rhombohedral Sb, biaxial ε∥ = +1%, (10-10) plane
functional: DFT (PBEsol)
remark: doubtful
mean density of states in a window of roughly ±0.2 eV centred on EF: 0.082 states/eV per atom
direction-averaged Drude plasma frequency: 2.580 eV

Ba1 O8 Sr2 V2 (#166)
functional: DFT (PBE)
net magnetization: 0.00 Bohr magnetons per atom

scheelite-type CaMoO4 (I41/a)
functional: r2SCAN meta-GGA
net magnetization: 0.00 Bohr magnetons per atom

La3 Mn4 O12 (#139)
functional: r2SCAN meta-GGA
crystallographic density Dx: 6.25 g/cm³
cohesive energy: 5.85 eV/atom
N(EF): 0.07 per eV per atom

Br1 F1 Pd1 (#156)
functional: r2SCAN+rVV10
enthalpy of formation: -0.88 eV/atom

Br6 Cr1 K2 Li1 (#164)
functional: r2SCAN+rVV10
largest site-resolved magnetic moment: 2.84 μB
magnetization: 0.00 T
lowest energy among non-FM spin configurations, referenced to FM: -3 meV per magnetic atom

Ac1 Cl2 O2 Y1 (#74)
functional: r2SCAN meta-GGA
mean atomic volume: 19.7 Å^3/atom

Ni2GaAl2Ge (P-4m2)
functional: r2SCAN meta-GGA
hyperbolic bandwidth: 0.00 eV
C*: 12
L* value: 67
a* (redness/greenness): 10
b*: -6
minimum plasma frequency over polarization directions: 6.53 eV